We ran hybrid DFT (HSE06) on the (101) surface of CaSiP2 (space group I-42d) (ending in half a plane of P over Ca, from the bulk band edges) and found that its conduction band minimum below the vacuum level is 2.42 eV.
We ran DFT (LDA) on the (010) surface of Ba2SiO2S2 (space group P21/m) (15.1 Å film) and found that its conduction band minimum below the vacuum level is 2.44 eV.
When a (20-1)-oriented surface of C12H9I2N3Pb (space group Cc) (outermost layer H, subsurface H and C2HI, from the bulk band edges) is calculated with r2SCAN+rVV10, the conduction band minimum below the vacuum level is 3.58 eV.
We ran r2SCAN+rVV10 on the (110) surface of PbSn3Te4 (space group Cmmm) (ending in half a plane of PbSn over 2 Te, from the bulk band edges) and found that its conduction band minimum below the vacuum level is 3.46 eV.
When the (110) surface of Ba3TiS5 (space group I4/mcm) (ending in Ba2S2 over Ba, from the bulk band edges) is calculated with hybrid DFT (HSE06), the conduction band minimum below the vacuum level is 2.83 eV.
When a (010)-oriented surface of V9S8 (space group P1) (outermost layer 2 S, subsurface V, from the bulk band edges) is calculated with DFT (r2SCAN), the conduction band minimum below the vacuum level is 4.90 eV.
When the (100) surface of Rb2SiH5F (space group I4mm) (5.7 Å film) is calculated with hybrid DFT (HSE06), the conduction band minimum below the vacuum level is 1.30 eV.
When the (001) surface of Li6Nb2O7 (space group P-1) (ending in Li over O, from the bulk band edges) is calculated with hybrid DFT (HSE06) (remark: The ionisation energy lies outside the usual range, so it may be wrong), the conduction band minimum below the vacuum level is 0.93 eV.
When a (011)-oriented surface of CsBi2Br7 (space group P-1) (outermost layer 2 Br, subsurface CsBr, from the bulk band edges) is calculated with hybrid DFT (HSE06), the conduction band minimum below the vacuum level is 3.53 eV.
When the (11-20) surface of La3Mn2Sb3O14 (space group R-3m) (ending in half a plane of La2Sb2 over 2 O, from the bulk band edges) is calculated with r2SCAN+U, the conduction band minimum below the vacuum level is 2.12 eV.
When a (011)-oriented surface of CuInSeS (space group I212121) (outermost layer Cu, subsurface S, from the bulk band edges) is calculated with DFT (r2SCAN), the conduction band minimum below the vacuum level is 4.99 eV.
When a (10-11)-oriented surface of Ba7Pd(BO3)6 (space group R-3) (outermost layer Ba, subsurface 2 O, from the bulk band edges) is calculated with hybrid DFT (HSE06), the conduction band minimum below the vacuum level is 1.87 eV.